First-principles data

r2SCAN+rVV10 run on 2D heterostructure LaOCl/ZrNBr finished: interlayer binding energy = 11.7 meV/Å^2, van der Waals gap = 3.38 Å, dipole-induced potential step at the interface = -0.00795 eV
r2SCAN+rVV10 run on 2D heterostructure PtSe2/arsenene finished: interlayer binding energy = 13.58 meV/Å^2, van der Waals gap = 3.532 Å, dipole-induced potential step at the interface = 0.139 eV
r2SCAN+rVV10 run on 2D heterostructure phosphorene/TiNBr (remark: unreliable, as it has next to no gap) finished: interlayer binding energy = 14.29 meV/Å^2, van der Waals gap = 3.484 Å, dipole-induced potential step at the interface = -0.541 eV
r2SCAN+rVV10 run on 2D heterostructure MgCl2/CdPSe3 finished: interlayer binding energy = 10.0 meV/Å^2, van der Waals gap = 3.48 Å, dipole-induced potential step at the interface = -0.0742 eV
r2SCAN+rVV10 run on 2D heterostructure WS2/MgPSe3 finished: interlayer binding energy = 14.57 meV/Å^2, van der Waals gap = 3.587 Å, dipole-induced potential step at the interface = 0.058 eV
r2SCAN+rVV10 run on 2D heterostructure MgAl2S4/HfNI finished: interlayer binding energy = 13.89 meV/Å^2, van der Waals gap = 3.677 Å, dipole-induced potential step at the interface = -0.019 eV
r2SCAN+rVV10 run on 2D heterostructure MoSSe/antimonene finished: interlayer binding energy = 13.9 meV/Å^2, van der Waals gap = 3.70 Å, dipole-induced potential step at the interface = 0.00212 eV
r2SCAN+rVV10 run on 2D heterostructure PtSe2/In2Se3-oct finished: interlayer binding energy = 14.0 meV/Å^2, van der Waals gap = 3.44 Å, dipole-induced potential step at the interface = -0.0949 eV
r2SCAN+rVV10 run on 2D heterostructure SnSe2/antimonene (remark: unreliable, as it has next to no gap) finished: interlayer binding energy = 12.83 meV/Å^2, van der Waals gap = 3.601 Å, dipole-induced potential step at the interface = 0.504 eV
r2SCAN+rVV10 run on SnS2 on Mo0.75W0.25Se2 finished: interlayer binding energy = 14.8 meV/Å^2, van der Waals gap = 3.45 Å, dipole-induced potential step at the interface = 0.0172 eV
r2SCAN+rVV10 run on 2D heterostructure BiOI/HfNI (remark: unreliable, as it has next to no gap) finished: interlayer binding energy = 13.04 meV/Å^2, van der Waals gap = 3.842 Å